Within WC, AlAu (P4/nmm, #129) is found to have a unit cell volume (4 atoms) of 67.01 Å³.

Sr6Sb3Cl (R-3c) was studied in r2SCAN+rVV10, where its cell volume V (hexagonal axes) equals 2147 Å³, its number of formula units Z equals 6 and its volume per atom equals 35.79 Å³.

Li2Zn3Al (R-3m) was studied in N12, where its volume of the unit cell (hexagonal axes) equals 280.7 Å³ and its number of formula units Z equals 3.

Ba2AgBi (Fm-3m) was studied in r2SCAN+rVV10, where its cell volume equals 581.4 Å³ and its number of atoms in the cell equals 16.

Within r2SCAN+rVV10, tricobalt tellurate (R3, #146) is found to have a unit cell volume (hexagonal axes, 30 atoms) of 316.8 Å³.

pyrite-type zinc diselenide (Pa-3, #205) was studied in SCAN+rVV10, where its cell volume V equals 247.0 Å³ and its number of atoms in the cell equals 12.

Within r²SCAN, Pb2GaNbO6 (P4/mmm) is found to have a volume of the conventional unit cell of 126.2 Å³, a number of formula units Z of 1 and a volume per atom of 12.62 Å³.

InGa3N2As2 (R3m) was studied in r²SCAN, where its cell volume V (hexagonal axes) equals 428.3 Å³, its number of atoms in the cell equals 24 and its volume per atom equals 17.85 Å³.